Calculated properties

## Be1 Se2 Zn1 (I-42d), substitutional vanadium on the Zn site
HSE06 results
(+/0) donor level above the valence band: 1.24 eV
(+/0) donor level below the conduction band: 2.37 eV
(0/−) acceptor level above the valence band: 3.20 eV
(0/−) acceptor level below the conduction band: 0.41 eV

## Dion–Jacobson layered perovskite CsBa2Ta3O10, substitutional La on the Ba site (La_Ba)
r2SCAN with HSE06 band edges results
remark: further charges may be stable; Its formation energy is below zero at every Fermi level, so either the crystal takes up this defect in bulk, or a competing phase that would limit it isn't listed
(+/0) donor level above the valence band: 3.37 eV
(+/0) donor level below the conduction band: 0.01 eV

## La1 Sb1 Sr1 Te1 (R3m), substitutional Li on the Sr site (Li_Sr)
HSE06 results
(0/−) acceptor level above the valence band: 0.03 eV
(0/−) acceptor level below the conduction band: 0.89 eV

## Cu1 S3 Sc1 Sr1 (Cmcm), Sr vacancy (V_Sr)
r2SCAN with HSE06 band edges results
remark: further charges may be stable
(−/2−) double acceptor level above the valence band: 0.26 eV
(−/2−) double acceptor level below the conduction band: 1.62 eV